DFT results

| Compound | Space group | Theory | Remark | Result |
|---|---|---|---|---|
| ZnIn2SnAs4 | #121 | r2SCAN+rVV10 | - | unit cell volume (16 atoms) 424.3 Å³ |
| Fe2VO4 | #74 | r2SCAN+U+rVV10 | - | unit cell volume 298.8 Å³; number of atoms in the cell 28 |
| FeCoPdNi | #10 | PBEsol | - | unit cell volume (4 atoms) 47.40 Å³ |
| Na3H(OH)2 | #66 | PBE | - | unit cell volume 440.3 Å³; number of formula units Z 4; volume per atom 13.76 Å³ |
| rhombohedral Sb2Se3 | - | PBE+D4 | - | unit cell volume (hexagonal axes) 393.0 Å³; number of formula units Z 3; volume per atom 26.20 Å³ |
| Mg3Cd2ZnSe6 | #156 | PET-OMat-S+D3(BJ) (machine-learned potential) | - | unit cell volume (Z = 1) 315.3 Å³ |
| LiAs3O8 | #13 | r2SCAN+rVV10 | - | unit cell volume (Z = 2) 222.0 Å³ |
| ScCuZn2 | Fm-3m | r²SCAN | - | unit cell volume (16 atoms) 238.1 Å³ |
| SbInO3 | #161 | OFR2 | - | unit cell volume (hexagonal axes) 455.8 Å³; number of atoms in the cell 30 |
| LiSbO3 | #148 | PBE | - | unit cell volume (hexagonal axes, Z = 6) 355.9 Å³ |
| NaLiTa2O6 | R3 | SevenNet-0 (machine-learned potential) | - | unit cell volume (hexagonal axes) 373.0 Å³; number of atoms in the cell 30 |
| HgCd2BeTe4 | P21 | r2SCAN+rVV10 | - | unit cell volume 496.2 Å³; number of atoms in the cell 16 |
| RhPdCuAl | #216 | optB88-vdW | - | unit cell volume (16 atoms) 219.7 Å³; volume per atom 13.73 Å³ |
| ordered Sr0.25Ca0.75 | #221 | MACE-MPA-0 (machine-learned potential) | - | unit cell volume 181.8 Å³; number of atoms in the cell 4 |
| IrNiGeSi | #6 | SevenNet-0 (machine-learned potential) | doubtful: it relaxed to a cell whose proportions differ from the given one's by over 8% | unit cell volume (8 atoms) 112.0 Å³ |
| Ba2AuBi2 | #72 | r²SCAN | - | unit cell volume (Z = 4) 780.6 Å³ |
| cubic perovskite PbTiO3 | - | PBEsol | - | unit cell volume 60.81 Å³; number of formula units Z 1 |
| SrB6 | Pm-3m | r²SCAN | - | unit cell volume 73.50 Å³; number of atoms in the cell 7 |
| Ti3MoN2 | #44 | MACE-MPA-0 (machine-learned potential) | - | unit cell volume 150.5 Å³; number of atoms in the cell 12 |
| Sn3Hg3S2Te4 | #6 | PBEsol | - | unit cell volume 326.1 Å³; number of atoms in the cell 12 |
| Au2GeTe3 | #44 | r²SCAN | - | unit cell volume (Z = 2) 366.0 Å³ |
| InAlB2P4 | Pmm2 | r²SCAN | - | unit cell volume 134.8 Å³; number of formula units Z 1; volume per atom 16.85 Å³ |
| Ba2ZrPbO6 | #87 | r²SCAN | - | unit cell volume (20 atoms) 306.0 Å³ |
| Ta2W2Mo | Fmm2 | PET-MAD-S 1.6 (machine-learned potential) | - | unit cell volume (Z = 4) 333.5 Å³ |